- C₈H₁₂N₂NiO₄S [#26]: r2SCAN+rVV10 magnitude of the Ni quadrupole coupling constant 10.1 MHz, highest Ni NQR frequency 5.43 MHz, EFG tensor eigenvalue V_zz for S 0.82 ×10²¹ V/m², asymmetry parameter of the electric field gradient at S 0.11, magnitude of the S quadrupole coupling constant 1.37 MHz, highest S NQR frequency 0.688 MHz
- CaAlSiH [P3m1]: HSE06 with spin–orbit coupling intrinsic Seebeck coefficient at 600 K -249 μV/K, intrinsic Seebeck coefficient at 900 K -202 μV/K
- ordered Hf₀.₅Zr₀.₅S₂ [#10]: DFT (LDA) (remark: doubtful: it includes the strain energy of another functional's geometry) ΔE_f -1.67 eV atom⁻¹
- ordered GeSe₀.₅Te₀.₅ [#160]: DFT (LDA) lowest zone-centre optic mode frequency (negative when imaginary) 62.82 cm-1
- tin monosulfide [#36], holes: HSE06 with spin–orbit coupling (PF/τ)_max (300 K) 10 ×10¹⁰ W/(m K² s), (PF/τ)_max (600 K) 35 ×10¹⁰ W/(m K² s), (PF/τ)_max (900 K) 63 ×10¹⁰ W/(m K² s)
- Cs₂PbI₄ [#12]: r2SCAN+rVV10 barycentre of the filled part of the I 5p band referenced to the valence band edge E_v -1.15 eV
- (103) ordered GeSe₀.₅S₀.₅ surface [#11], outermost layer Se, subsurface S: r2SCAN+rVV10 height of occupied surface states above the valence-band maximum (VBM) 0.19 eV, tensile surface stress τ averaged over in-plane directions 0.1 N/m
- Mg₅CdO₆ [#12]: DFT (r2SCAN) E_above_hull 55 meV/atom, cohesive energy (E_coh) 4.85 eV atom⁻¹, D_calc 4.56 g/cm3